| Crystal | Space group | Method | Maximum longitudinal piezoelectric stress coefficient [C/m2] | Maximum longitudinal piezoelectric coefficient d_33 [pC/N] | Maximum longitudinal piezoelectric voltage coefficient [mV m/N] | Maximum shear piezoelectric coefficient [pC/N] | d_h [pC/N] | Largest squared coupling factor of the longitudinal thickness mode [%] |
|---|---|---|---|---|---|---|---|---|
| LiMgPS4 | I-4 | DFT (PBEsol) | 0.19 | 10.0 | 145.0 | 44.6 | 0.0 | 1.3 |
| SrCdZnO₃ | No. 9 | DFT (PBEsol) | 1.91 | 71.5 | 240.6 | 88.8 | 15.1 | 24.6 |
| KHoTi₂O₆ | No. 26 | DFT (PBEsol) | 4.73 | 31.4 | 59.1 | 65.1 | 17.8 | 21.8 |